Calculated properties

r²SCAN predicts that the (001) surface of La4Au3Ge [Pmm2] (ending in La over Au and Au and, on the other side, ending in La over Au and Ge) has an avg. surface energy γs of 0.71 J m-2 and a mean surface stress (fxx + fyy)/2 (tension positive) of 1.2 N/m.
r²SCAN predicts that Ag2Sn2Bi [P4/mbm] has a density of states at the Fermi energy including spin-orbit interaction of 0.41 per eV per atom.
r²SCAN+U predicts that MgSc2MoO6 [P1] has an average spin moment per Mo atom including induced moments of 2 μ_B.
HSE gives Ni substituting for Li (site 2 of 2) in Cs2Li3GaO4 [Ibam] (1 in 12) (remark: doubtful: it includes the strain energy of another functional's geometry) a substitution energy of 2.47 eV.
HSE predicts that In2Te5(I) [Cc] has a calculated bandgap of 1.33 eV.
r²SCAN predicts that Cs2RbRuO4 [C2] has an average spin moment per Ru atom including induced moments of 1 μ_B.
r²SCAN gives YbF3 [Pnma] (T = 300 K) a Λ_median of heat-carrying phonons of 18 nm, a v_median of heat-carrying phonons of 2.5 km s⁻¹ and a median relaxation time τ of the heat carriers of 6.0 ps.
r²SCAN+rVV10 gives Fr3RbSe2 [P-4m2] a per-atom electron population of the occupied Rb(4p) states of 6.0, a centre of gravity of the occupied Rb 4p states with respect to the top of the valence band of -11.39 eV, a per-atom electron population of the occupied Se(4p) states of 5.4 and a centre of gravity of the occupied Se 4p states with respect to the top of the valence band of -0.46 eV.
r²SCAN gives BaCuSn2S4 [Cmcm] a reflectivity for light of wavelength 450 nm of 39 %, a reflectivity for light of wavelength 550 nm of 30 %, a reflectivity for light of wavelength 633 nm of 26 % and a reflectivity for light of wavelength 650 nm of 26 %.
r²SCAN+rVV10 with HSE06 band edges predicts that Y2MoO6(010) on an AlN(11-20) substrate has a valence band offset of the film with respect to the substrate of -0.42 eV and a conduction band offset of the film with respect to the substrate of -2.74 eV.
r²SCAN gives Sc5Ir6In [Immm] a g(EF) of 0.11 per eV per atom.
r²SCAN gives Ta6NbRu3 [P2_1/m] an E_f of -0.32 eV per atom.
r²SCAN+rVV10 predicts that Ta2OTe4Br10 [P-1] has a Vzz(Ta) of -17.0 ×10²¹ V/m², a η of the EFG at Ta of 0.54, an abs(CQ) for Ta of 1305 MHz, a highest zero-field quadrupole resonance frequency of the Ta nuclei of 271 MHz, a Vzz(O) of 1.44 ×10²¹ V/m² and a η of the EFG at O of 0.56.
r²SCAN predicts that Ga3AlN2P2 [Pm] has an average volume per atom of 15.3 Å³/atom.
r²SCAN+rVV10 predicts that SrInAlTe4 [P4/nbm] has a per-atom electron population of the occupied Te(5p) states of 4.6 and a centre of gravity of the occupied Te 5p states with respect to the top of the valence band of -1.77 eV.
MS-PBEl gives the Ti3ZnAl (001) surface [Cmcm] (film thickness 7.8 Å) a workfunction of 3.73 eV.